First-principles data

## hexagonal Rb3Ru2Cl9 (P6_3/mmc)
r²SCAN+rVV10 results
heat capacity Cv at 50 K: 126 J/(mol K)
heat capacity Cv at 100 K: 224 J/(mol K)
heat capacity Cv at 200 K: 302 J/(mol K)
heat capacity Cv at 298 K: 326 J/(mol K)
heat capacity Cv at 600 K: 343 J/(mol K)
heat capacity Cv at 1000 K: 347 J/(mol K)

## Ag3Ga5 (Imm2)
r²SCAN results
ΔE_hull: 98 meV/atom
cohesive energy (E_coh): 2.76 eV atom⁻¹
DOS(EF): 0.31 per eV per atom
unrenormalised electronic heat capacity coefficient: 5.84 mJ/(mol K²)
mass density: 7.83 g/cm³